formula	space group	case	functional	enthalpy of fusion at 1400 K from ab initio molecular dynamics [kJ/mol]	ΔV/Vs (solid → liquid, 1400 K, AIMD) [%]	ρ_liq (1400 K, AIMD) [g/cm³]	AIMD mean self-diffusion coefficient of the liquid at 1400 K [10⁻⁵ cm²/s]	electronic density of states at the Fermi level of the liquid at 1400 K from ab initio molecular dynamics [per eV and atom]	V_cryst (AIMD, 1400 K) [Å³/atom]
CsCl-type LaIn	Pm-3m, #221	temperature: 1400, phases: both	DFT (r2SCAN)	35.8	5.5	6.09	1.5	0.93	32.78